Computed values

Within r²SCAN+rVV10, triclinic C₁₁H₁₁AgN₂O₃S [P1̄, triclinic] is found to have a C44 of 6.9 GPa, a C55 of 7.6 GPa, a C66 of 8.0 GPa, a C14 of 3.5 GPa, a C15 of -0.6 GPa and a C16 of 2.3 GPa. Within r2SCAN, stannite CuZn2GaSe4 [I-42m] is found to have a C11 of 93.2 GPa, a C12 of 54.5 GPa, a C13 of 54.9 GPa, a C33 of 93.7 GPa, a C44 of 42.5 GPa and a C66 of 43.0 GPa. CaIn4SnSe8 [R3m] was studied in r²SCAN+rVV10, where its C11 equals 70.5 GPa, its C12 equals 44.7 GPa, its C13 equals 44.9 GPa, its C33 equals 67.0 GPa, its C44 equals 5.2 GPa and its C14 equals 5.4 GPa. Within r2SCAN, cubic AlCa₃O [Pm3̄m, cubic] is found to have a C11 of 77.1 GPa, a C12 of 43.9 GPa and a C44 of 50.1 GPa.